## monoclinic ReMoTiS₆ in Cm
r²SCAN+D3(BJ) results
cell volume per atom: 17.9 Å3/atom

## Bi8WMo2TeO24 in P21
DFT-r2SCAN results
cell volume per atom: 13.7 Å3/atom

## monoclinic RuInSr₂O₆ in P2₁/c
DFT-r2SCAN results
cell volume per atom: 13.0 Å3/atom

## hexagonal Re₄ScN₃ in P6̄m2
DFT-r2SCAN results
cell volume per atom: 11.3 Å3/atom

## tetragonal HgMg₄O₅ in I4/m
SevenNet-0 (machine-learned potential) results
cell volume per atom: 10.9 Å3/atom

## tetragonal Al₃IrFe₂ in P4/mmm
DFT-r2SCAN results
cell volume per atom: 12.9 Å3/atom

## monoclinic TiSc₅P₆ in C2/m
DFT-r2SCAN results
cell volume per atom: 18.1 Å3/atom

## ReGe2 in C2/m
DFT-r2SCAN results
cell volume per atom: 16.1 Å3/atom